Cu3 Fr1 K2 P2 (R-3m) by r2SCAN+rVV10 → calculated bandgap 1.29 eV